crystal; space group; functional; result
AgBiOS; Pcca; r2SCAN meta-GGA; "energy above hull 0.0 meV/atom; cohesive energy 3.46 eV/atom; density 8.35 g/cm³; formation energy with spin-orbit coupling -0.604 eV/atom"
cubic Mo2O4Zn; Fd-3m; r²SCAN+U; "energy above hull 0.0 meV/atom; density 6.34 g/cm³"